DFT results

F7InMgNa2 [Pnma] by HSE06 hybrid DFT => theoretical band gap 7.42 eV
Au4Se4Si [I-42m] by HSE06 hybrid DFT => theoretical least direct gap 1.58 eV
Ca3CoO12Se4 [I41/a] by r2SCAN+U shifted to the HSE06 gap => onset of direct absorption at 1 per μm 5.27 eV, theoretical onset above band gap 0.53 eV, onset of direct absorption at 10 per μm 6.00 eV, direct absorption at 589 nm 0.00 per μm, efficiency of an ideal solar cell 0.5 μm thick by direct absorption 0.0 %
Hf3Ir2Zn [P4/mmm] by r2SCAN meta-GGA => resistivity times mean free path along worst axis 26.5 ×10⁻¹⁶ Ω m²
NiAs-type CuSn [P63/mmc] by r2SCAN meta-GGA => resistivity rise at 300 K 0.35 % per K, resistivity at 77 K 1.2 μΩ cm, resistivity of 8nm wire along best of three axes at 300 K 17 μΩ cm, current weighted mean free path at 300 K 16 nm, Drude lifetime at 300 K 12 fs, electronic thermal conductivity by Wiedemann Franz at 300 K 120 W/(m K)
IrTa(1 0 1) surface [I41/amd], 10.6 Å film by HSE06 hybrid DFT => theoretical band gap 0.00 eV
AuPt5 [C2/m] by r2SCAN meta-GGA => permittivity at 633 nm (ε1) -21, permittivity at 633 nm (ε2) 20
Ba2NiTiO5 [P4/mmm] by HSE06 hybrid DFT => theoretical least direct gap 3.20 eV, theoretical band gap with spin-orbit coupling 3.19 eV
AgAuAl2Te4 [I-4], at 300 K by r2SCAN+rVV10 => median free path (heat carriers) 5.9 nm, median speed (heat carriers) 1.3 km/s, median lifetime (heat carriers) 5.4 ps
RhRu [I41/amd] by PET-OMat-S (machine-learned potential) => formation energy 0.05 eV/atom
BaO3Ti [C2/m] by r2SCAN meta-GGA => electron density of states mass 4.6 m_e, effective density of conduction states at 300 K 2.4e+20 per cm³, distance to the next conduction band 0.09 eV, hole mass 3.4 m_e, hole density of states mass 6.1 m_e, effective density of valence states at 300 K 3.8e+20 per cm³
Ni6GaSe2 [I4mm] by r2SCAN meta-GGA => electrons per atom (filled shells, Ni 3d) 8.9, band centre from the Fermi level (filled shells, Ni 3d) -1.95 eV, electrons per atom (filled shells, Ga 4s) 1.3, band centre from the Fermi level (filled shells, Ga 4s) -7.77 eV, electrons per atom (filled shells, Ga 4p) 2.6, band centre from the Fermi level (filled shells, Ga 4p) -4.26 eV
CrPd2Pt [P4/mmm] by r2SCAN meta-GGA => largest spin moment within a sphere 3.37 μB
P21/c TaON(100)/Fd-3m Gd2Ti2O7(100) heterojunction by r2SCAN+rVV10 with HSE06 band edges (remark: 4f levels left out) => valence offset (film less substrate) 2.51 eV, conduction offset (film less substrate) 1.09 eV
Er2Si4Ti3 [P41212] by r2SCAN meta-GGA => net moment without 4f moments 1.23 μB per formula unit, magnetisation without 4f moments 0.091 T, spin polarisation at Fermi level percent without 4f moments -4
Ba3O9Sc2U [P-3m1] by r2SCAN meta-GGA => electrons per atom (filled shells, U 5f) 2.5, band centre from the valence band top (filled shells, U 5f) -2.17 eV, electrons per atom (filled shells, O 2p) 4.9, band centre from the valence band top (filled shells, O 2p) -1.86 eV
CoKO9P3 [P-6c2] by HSE06 hybrid DFT => theoretical least direct gap 5.06 eV
CuIr2Rh3 [P4/mmm] by r2SCAN meta-GGA => reflectance (450 nm) 74 %, reflectance (550 nm) 79 %, reflectance (633 nm) 78 %, reflectance (650 nm) 78 %
In3IrPdTi3 [P-6] by r2SCAN meta-GGA => magnetic moment 0.01 μB/atom
P-4m2 AlGaAs2(112) [zincblende (110)] on Fd-3m Ge(110), fit 2 by r2SCAN+rVV10 with HSE06 band edges (remark: not checked against measurements) => valence offset (film less substrate) -0.93 eV, conduction offset (film less substrate) 0.15 eV
AlAsCdSe [R3m], at 600 K by r2SCAN+rVV10 => frequency below which heat is carried (50%) 55 cm-1, frequency below which heat is carried (90%) 118 cm-1
C9H15NOS [P-1] by r2SCAN+rVV10 => energy above hull 153 meV/atom, cohesive energy 4.42 eV/atom, density 1.35 g/cm³
BaGeP2 [I-42d], neutral Ge-on-P antisite defect, 32-atom cell, from the pure elements by SevenNet-0 (machine-learned potential) => formation energy 0.76 eV
YAlO3 [Pnma], F on O's site, site 8d at 0.21 0.54 0.71 by r2SCAN with HSE06 band edges => zero phonon line (hole capture at charge 0) 6.50 eV, relaxation energy (hole capture at charge 0) 1.07 eV, mean phonon energy (hole capture at charge 0) 64 meV, lower bound on the Huang Rhys factor (hole capture at charge 0) 16.7, classical barrier to nonradiative capture (hole capture at charge 0) 6.93 eV, emission peak if radiative (hole capture at charge 0) 5.44 eV
Zr2Co2In [P4/mbm] by r2SCAN with spin–orbit coupling => orbital moments (spins along c, Co) 0.056 μB, orbital moments (spins along a, Co) 0.060 μB
O6Sb2SnSr [R3] by DFT (PBEsol) => static dielectric constant 9.5
MgMo2O7 [P21/c] by r2SCAN meta-GGA => formation energy -2.32 eV/atom
LaOPZn [P4/nmm], CB electrons by HSE06 with spin–orbit coupling => highest power factor over relaxation time (300 K) 2.8 ×10¹⁰ W/(m K² s), highest power factor over relaxation time (600 K) 7.9 ×10¹⁰ W/(m K² s), highest power factor over relaxation time (900 K) 19 ×10¹⁰ W/(m K² s)
B4FeNa3O9 [P21/m] by r2SCAN+U => mean Bader charge (Na) 0.89 e, mean Bader charge (Fe) 1.86 e, mean Bader charge (B) 2.42 e, mean Bader charge (O) -1.58 e
AlB8Hf2Ta [P6/mmm] by r2SCAN meta-GGA => field gradient Vzz (Hf) 11.8 ×10²¹ V/m², field gradient's asymmetry (Hf) 0.00, quadrupole coupling size (Hf) 963 MHz, highest NQR line (Hf) 206 MHz, field gradient Vzz (Ta) 4.62 ×10²¹ V/m², field gradient's asymmetry (Ta) 0.00
AlHfZr [P63/mmc] by WC => density of states within about 0.2 eV of the Fermi level 0.917 states/eV per atom
CaLaMg2Ni [P4/mmm] by r2SCAN meta-GGA => mean interband ε2 from 800 to 2500 nm 23